Calculated properties

When a sheet of α-PtO2 in P-3m1 (2 layers) is calculated with SevenNet-0+D3(BJ) (machine-learned potential), the energy of cleavage is 0.45 J/m2.
We ran PET-OMat-S+D3(BJ) (machine-learned potential) on an ultrathin sheet of GaIn5Te3Se3 in Cm (1L) and found that its energy of cleavage is 0.30 J/m2.
When an ultrathin sheet of ZrAsBr in P3m1 (1L) is calculated with optB88-vdW, the energy of cleavage is 0.36 J/m2.
When an ultrathin sheet of Mg4I5Br3 in Cm (1L) is calculated with MACE-MPA-0+D3(BJ) (machine-learned potential), the energy of cleavage is 0.19 J/m2.
We ran LDA on a sheet of ScSbSeTe2 in R3m (1 layer) and found that its energy of cleavage is 0.29 J/m2.
We ran PBE+D3(BJ) on an ultrathin sheet of ReMoS4 in Pm (2 monolayers) and found that its energy of cleavage is 0.59 J/m2.
We ran vdW-DF-cx on an ultrathin sheet of boron nitride in P-6m2 (4 monolayers) and found that its energy of cleavage is 0.57 J/m2.
When an ultrathin sheet of orthorhombic germanium(II) sulfide in Pnma (1L) is calculated with rev-vdW-DF2, the energy of cleavage is 0.50 J/m2.
We ran PBE+D3(BJ) on a sheet of InGaSe2 in P63mc (2 layers) and found that its energy of cleavage is 0.30 J/m2.
We ran PBE+D3(BJ) on an ultrathin sheet of 3R-molybdenum(IV) selenide (1L) and found that its energy of cleavage is 0.55 J/m2.
When a sheet of Sb4Se3S3 in Pmn21 (2 layers) is calculated with SevenNet-l3i5+D3(BJ) (machine-learned potential), the energy of cleavage is 0.49 J/m2.
We ran PET-OMat-S+D3(BJ) (machine-learned potential) on a sheet of rhombohedral Bi2Se3 in R-3m (3 layers) and found that its energy of cleavage is 0.37 J/m2.
When an ultrathin sheet of BiSbI6 in P312 (1L) is calculated with PBE+D3(BJ), the energy of cleavage is 0.20 J/m2.
We ran LDA on an ultrathin sheet of WNbS4 in Cm (2 monolayers) and found that its energy of cleavage is 0.44 J/m2.
When an ultrathin sheet of MoPBr in P6_3mc (2 monolayers) is calculated with PBE+D3(BJ), the energy of cleavage is 1.11 J/m2.
We ran PBE+D3(BJ) on an ultrathin sheet of BiSbTe3 in P2_1/m (2 monolayers) (remark: doubtful) and found that its energy of cleavage is 0.37 J/m2.
When an ultrathin sheet of GaInSSe in Cm (2 monolayers) is calculated with PBE+D3(BJ), the energy of cleavage is 0.31 J/m2.
We ran PET-MAD-S 1.6+D3(BJ) (machine-learned potential) on an ultrathin sheet of MoWO4 in Cm (2 monolayers) and found that its energy of cleavage is 0.44 J/m2.
We ran rev-vdW-DF2 on an ultrathin sheet of 2H-tungsten(IV) sulfide (1L) and found that its energy of cleavage is 0.37 J/m2.
When a sheet of Sb2Se2Te in R3m (2 layers) is calculated with MACE-MPA-0+D3(BJ) (machine-learned potential), the energy of cleavage is 0.44 J/m2.
We ran PET-OMAD-S+D3(BJ) (machine-learned potential) on an ultrathin sheet of monoclinic indium(II) selenide in C2/m (1L) and found that its energy of cleavage is 0.74 J/m2.
We ran SevenNet-0+D3(BJ) (machine-learned potential) on an ultrathin sheet of ZrHf4S10 in C2/m (1L) and found that its energy of cleavage is 0.42 J/m2.
When an ultrathin sheet of GeSSe in P3m1 (3 monolayers) is calculated with PBE+D3(BJ), the energy of cleavage is 0.39 J/m2.
We ran rev-vdW-DF2 on an ultrathin sheet of graphite (carbon) in P6_3/mmc (1L) (remark: doubtful: differences from other cells or methods may come from unequal k-meshes, smearings or other settings) and found that its energy of cleavage is 0.39 J/m2.
When an ultrathin sheet of CuSnO2 in Cm (2 monolayers) is calculated with MACE-MPA-0 (machine-learned potential) (remark: doubtful: it includes the strain energy of another functional's geometry), the energy of cleavage is 0.27 J/m2.
When an ultrathin sheet of ZnPbO2 in P4mm (1L) is calculated with LDA, the energy of cleavage is 0.46 J/m2.
When a sheet of AuSbS2 in P4mm (2 layers) is calculated with PBE+D3(BJ), the energy of cleavage is 0.68 J/m2.
We ran PET-OMAD-S+D3(BJ) (machine-learned potential) on an ultrathin sheet of MoWS4 in Pmma (1L) and found that its energy of cleavage is 0.89 J/m2.
We ran PBE+D3 on an ultrathin sheet of CdI2-type anhydrous magnesium chloride (4 monolayers) and found that its energy of cleavage is 0.23 J/m2.
We ran PBE+D3(BJ) on an ultrathin sheet of Sn3CuO4 in Pmm2 (1L) and found that its energy of cleavage is 0.42 J/m2.
We ran rev-vdW-DF2 on an ultrathin sheet of WSSe in Imm2 (1L) and found that its energy of cleavage is 0.42 J/m2.
When an ultrathin sheet of TiPBr in P3m1 (2 monolayers) is calculated with r2SCAN+D3(BJ)-ATM, the energy of cleavage is 0.33 J/m2.